DFT results

r²SCAN+U predicts that the europium zinc nickel oxide Eu2ZnNiO6 (P21/c) has a CBM effective mass of 8.50 m0.
r²SCAN+rVV10 with HSE06 band edges gives a vacancy on the O sublattice in kermesite (Sb2OS2) (Wyckoff position 2i (0.07, 0.91, 0.07), at the chemical potential limit that most favours the defect) (remark: further charges may be stable) a midgap formation energy of 0.09 eV.
r2SCAN predicts that a dilute Sn dopant in L10 MnPt (remark: it replaces Mn; with a chemical potential of -1.23 eV for the replaced atom) has an enthalpy of dissolution of the solute from its elemental form of 0.21 eV.
r2SCAN predicts that YScHf intermetallic (Cmcm) has an unscreened free-carrier plasma energy ħω_p of 2.77 eV, an unscreened plasma energy (minimum over polarisation directions) of 1.91 eV, a lowest volume plasmon energy Ep of 14.36 eV, a solar absorptance of an opaque sample of 43 %, a T_lum (film thickness 10 nm) of 23 % and a spectral width of the indefinite-permittivity range of 0.00 eV.
r2SCAN predicts that Zr2MnPd9 intermetallic (P4/mmm) has an average Bader volume of Zr of 12.3 Å^3, an average Bader volume of Mn of 11.4 Å^3 and an average Bader volume of Pd of 16.9 Å^3.
r²SCAN+rVV10 and r²SCAN gives In3PS3 (Pmn21) a Fröhlich coupling constant α for electrons of 0.736, an electron polaron binding energy of 18 meV, an effective mass of the electron polaron of 0.21 m0, an αh of 2.22, a hole polaron binding energy of 61 meV and a mean longitudinal optical phonon energy of 24 meV.
r2SCAN gives the zirconium palladium bismuth antimonide Zr3Pd4Bi2Sb2 (I-42m) a phonon free energy at 50 K of 25 meV per atom, a phonon free energy at 100 K of 20 meV per atom, a phonon free energy at 200 K of -2 meV per atom, a phonon free energy at 298 K of -36 meV per atom, a phonon free energy at 600 K of -183 meV per atom and a phonon free energy at 1000 K of -438 meV per atom.
r²SCAN+rVV10 predicts that the magnesium aluminum selenide Mg3Al2Se6 (R3) has a highest phonon frequency ω_max of 393 cm-1, a highest longitudinal-optic mode frequency at the Brillouin zone centre of 393 cm-1, an average phonon frequency ⟨ω⟩ of 201 cm-1, a TD derived from the average phonon frequency of 386 K, a largest phonon DOS gap of 47 cm-1 and a zero-point energy of 37.4 meV per atom.
r²SCAN+rVV10 gives Ta3SeI7 (P63mc) a ΔEf of -0.62 eV atom⁻¹.
r2SCAN gives the calcium tantalum carbide Ca2Ta4C5 (P-3m1) a density of 9.54 g cm⁻³, a decomposition energy ΔEd (compound minus competing phases) of 81 meV per atom, an E_coh per atom of 7.18 eV atom⁻¹ and a D(EF) of 0.41 per eV per atom.
r²SCAN+SOC predicts that electrons in ZnAlBS4 (I-4) has a thermoelectric power (TEP) at 300 K with doping of 1e+18 per cubic centimetre of -416 μV K⁻¹, a thermoelectric power (TEP) at 300 K with doping of 1e+19 per cubic centimetre of -228 μV K⁻¹, a thermoelectric power (TEP) at 300 K with doping of 1e+20 per cubic centimetre of -115 μV K⁻¹ and a thermoelectric power (TEP) at 300 K with doping of 1e+21 per cubic centimetre of -45 μV K⁻¹.
r²SCAN+U gives RaSrBiFeO6 (F-43m) an average volume per atom of 14.0 Å³ per atom.